| Formula | Space group | Case | Method | Remark | Formation energy with the Fermi level at midgap [eV] |
|---|---|---|---|---|---|
| Li2Pt(IO3)6 | P3 | Zn on Li's site, site 1a at 0 0 0, in equilibrium with the phases into which the crystal would decompose | r²SCAN with HSE06 band edges | - | 0.43 |
| tetragonal BeCdTe₂ | #122 | Be self-interstitial (Beᵢ), at the allowed chemical potentials that minimize its formation energy | r²SCAN+rVV10 with HSE06 band edges | further charges may be stable | 3.18 |
| Ca3Al2P4 | C2/c | Ni on Al's site, in the growth that favours it most | r²SCAN with HSE06 band edges | - | 1.21 |
| ZrO2 | P42/nmc | interstitial Fe, in the growth that favours it most | r²SCAN with HSE06 band edges | further charges may be stable | 2.30 |
| InGa3N4 | P3m1 | C on N's site, site 1b at 1/3 2/3 0.44, in equilibrium with the phases into which the crystal would decompose | r²SCAN with HSE06 band edges | further charges may be stable | 3.13 |
| 1T-ZrSe2 | P-3m1 | F on Se's site, in the growth that favours it most | r²SCAN+rVV10 with HSE06 band edges | further charges may be stable | 0.58 |
| monoclinic MgCu₂SiTe₃S | #8 | Al replacing Mg (Al_Mg), at the allowed chemical potentials that minimize its formation energy | r²SCAN+rVV10 with HSE06 band edges | - | 0.66 |
| BeSeO3·H2O | P212121 | S on O's site, site 4a at 0.21 0.83 0.88, in the growth that favours it most | r²SCAN with HSE06 band edges | - | 4.13 |